First-principles data

| Crystal | Space group | System | Method | Remark | Result |
|---|---|---|---|---|---|
| Bi2Se2S | R3m, no. 160 | F dopant on a Se site (FSe), site 3a at 0 0 0.39 | HSE06 | - | transition level above valence band (+1/0) 1.11 eV; transition level below conduction band (+1/0) 0.00 eV |
| NaHoSe2 | R-3m, no. 166 | conduction electrons | r2SCAN + spin-orbit coupling | - | Seebeck coefficient at 300 K (doping 1e+18 per cm³) -527 μV/K; Seebeck coefficient at 300 K (doping 1e+19 per cm³) -330 μV/K; Seebeck coefficient at 300 K (doping 1e+20 per cm³) -149 μV/K; Seebeck coefficient at 300 K (doping 1e+21 per cm³) -41 μV/K |
| La2CoRh2Ni | C2/m | - | MACE-MPA-0 (machine-learned potential) | - | energy of formation -0.48 eV per atom |
| Sc5Co6Al | Cmmm, no. 65 | - | r2SCAN | - | plasma frequency 2.47 eV; rms Fermi velocity 3.71 ×10⁵ m/s; resistivity times mean free path 31.9 ×10⁻¹⁶ Ω m²; lowest plasma frequency 2.32 eV; highest plasma frequency 2.65 eV; resistivity times mean free path along best axis 26.9 ×10⁻¹⁶ Ω m² |
| Mo3C2 | Pmn21 | no spin | r2SCAN | - | volume 11.7 Å³ per atom |
| Cs3GeCl7 | P4/mbm | - | HSE06 | - | calculated least direct gap 3.50 eV; calculated band gap with spin-orbit coupling 3.47 eV |
| NaRa2O6Cl | Fm-3m, no. 225 | - | HSE06 | - | volume 13.8 Å³ per atom |
| Nb6VPt | Pm-3, no. 200 | - | PBEsol | - | Poisson's ratio (Hill average) 0.330; longitudinal speed of sound in a polycrystal 5.607 km/s; transverse speed of sound in a polycrystal 2.827 km/s; elastic Debye temperature 368.1 K |
| PaTe2Cl2 | C2/m | - | r2SCAN+rVV10 | - | volume 30.6 Å³ per atom |
| Li3Fe(BO3)2 | P-1, no. 2 | - | r2SCAN+U | - | energy above hull 30 meV/atom; density 2.73 g/cm³ |
| CaTi2Al20 | Fd-3m, no. 227 | - | r2SCAN | - | field gradient Vzz (Ca) 0.00 ×10²¹ V/m²; field gradient Vzz (Ti) -3.03 ×10²¹ V/m²; field gradient's asymmetry (Ti) 0.00; quadrupole coupling size (Ti) 18.1 MHz; highest NQR line (Ti) 3.88 MHz |
| Cs3Sc7S12 | P31m, no. 157 | - | r2SCAN+rVV10 | - | density 3.54 g/cm³; energy above competing phases 62 meV/atom; cohesive energy 5.21 eV/atom |
| FeSnF4 | P-1, no. 2 | - | r2SCAN+U | - | electrons per atom (filled shells, F 2p) 5.7; band centre from the valence band top (filled shells, F 2p) -5.40 eV |
| Cs2CaMn2Te4 | C2/m, no. 12 | - | r2SCAN | - | energy of formation -1.23 eV per atom |
| K2MoOCl5 | I4mm, no. 107 | -3% uniaxial strain along [100] | r2SCAN | doubtful | mean electron mass 1.80 electron masses |
| Sr2LuInTe4 | P2/m | at 3 GPa | PBEsol | - | calculated band gap 0.00 eV |
| V5WN6 | P-62m, no. 189 | - | LDA | doubtful: the cell and its end members may not have kept one structure | energy of mixing from WN and VN in the P-6m2 structure -67.23 meV/atom |
| Pd3HgH | Pm-3m | - | r2SCAN | - | states at the Fermi level 0.61 per eV per atom |
| Ru3Pt | Imm2, no. 44 | on the lattice of Ru3Ni | PBEsol+DMFT | - | largest lasting moment of a d shell in the paramagnet 0.107 μB; largest instantaneous moment of a d shell 1.570 μB; mass enhancement of the quasiparticles 1.148 |
| ZnInGaSeS3 | P1, no. 1 | - | r2SCAN | signs depend on the cell's orientation | electrons' part of the Pockels coefficient (r52) 2.49 pm/V; electrons' part of the Pockels coefficient (r41) 2.48 pm/V; electrons' part of the Pockels coefficient (r63) 2.50 pm/V; electrons' part of the Pockels coefficient (r43) 0.26 pm/V; electrons' part of the Pockels coefficient (r51) -0.47 pm/V; electrons' part of the Pockels coefficient (r22) 0.22 pm/V |
| Th2NbB6C3 | P6/mmm, no. 191 | - | r2SCAN | - | states at the Fermi level per eV per atom of its element (Th 6d) 0.080; states at the Fermi level per eV per atom of its element (Th 5f) 0.26; states at the Fermi level per eV per atom of its element (Nb 4d) 0.63; states at the Fermi level per eV per atom of its element (B 2p) 0.12; states at the Fermi level per eV per atom of its element (C 2p) 0.18 |
| zinc blende AlAs | - | interstitial Sb (Sb_i) diffusion, q=+1 | CCSD(T) embedded in RPA+ | - | migration barrier (in all three dimensions) 1.02 eV |
| CaAgZn11 | C2/m | - | r2SCAN | - | unscreened plasma energy of free electrons 6.22 eV; least unscreened plasma energy over polarisations 5.56 eV; lowest plasmon 11.53 eV; plasmonic quality −ε1/ε2 at 633 nm 0.67; sunlight absorbed by an opaque piece 23 %; daylight through a 10 nm film 16 % |
| HfTaZnGa4Ge | Pmm2, no. 25 | - | the RPA on formation and cohesion (on r2SCAN's orbitals) | - | formation energy by the RPA -0.28 eV per atom; cohesive energy by the RPA 4.06 eV per atom |